| crystal | space group | method | result |
|---|---|---|---|
| TiZn3 | P63/mmc | r²SCAN | ΔE_hull 5 meV per atom; cohesive energy Ec 2.49 eV/atom; electronic DOS g(EF) 0.48 per eV per atom; bare electronic specific heat coefficient γ 4.48 mJ/(mol K²); theoretical density 7.03 g/cc |
| Al5InCaBa4 | P-6m2 | r²SCAN | ΔE_hull 7 meV per atom; cohesive energy Ec 3.14 eV/atom; electronic DOS g(EF) 0.58 per eV per atom; bare electronic specific heat coefficient γ 15.2 mJ/(mol K²); theoretical density 4.04 g/cc |
| UNSe | P4/nmm | r²SCAN | ΔE_hull 0.0 meV per atom; cohesive energy Ec 5.91 eV/atom; electronic DOS g(EF) 0.53 per eV per atom; bare electronic specific heat coefficient γ 3.78 mJ/(mol K²); theoretical density 10.54 g/cc; ΔHf (incl. SOC) -1.702 eV/atom |
| Au3MgBa3 | C2/m | r²SCAN | ΔE_hull 18 meV per atom; cohesive energy Ec 3.27 eV/atom; electronic DOS g(EF) 0.66 per eV per atom; bare electronic specific heat coefficient γ 10.85 mJ/(mol K²); theoretical density 7.58 g/cc; ΔHf (incl. SOC) -0.684 eV/atom |
| Mg2MnPd4Sb | R-3m | r²SCAN | ΔE_hull 35 meV per atom; cohesive energy Ec 3.80 eV/atom; electronic DOS g(EF) 0.29 per eV per atom; bare electronic specific heat coefficient γ 5.36 mJ/(mol K²); theoretical density 8.34 g/cc; ΔHf (incl. SOC) -0.595 eV/atom |
| Au2Si | Pna2_1 | r²SCAN | ΔE_hull 16 meV per atom; cohesive energy Ec 3.84 eV/atom; electronic DOS g(EF) 0.25 per eV per atom; bare electronic specific heat coefficient γ 1.77 mJ/(mol K²); theoretical density 12.7 g/cc; ΔHf (incl. SOC) -0.024 eV/atom |
| Fe3Ni2Rh3 | Immm | r²SCAN | ΔE_hull 38 meV per atom; cohesive energy Ec 5.10 eV/atom; electronic DOS g(EF) 0.40 per eV per atom; bare electronic specific heat coefficient γ 7.52 mJ/(mol K²); theoretical density 9.69 g/cc |
| NiCoNb | Cmcm | r²SCAN | ΔE_hull 58 meV per atom; cohesive energy Ec 5.39 eV/atom; electronic DOS g(EF) 0.49 per eV per atom; bare electronic specific heat coefficient γ 3.45 mJ/(mol K²); theoretical density 8.94 g/cc |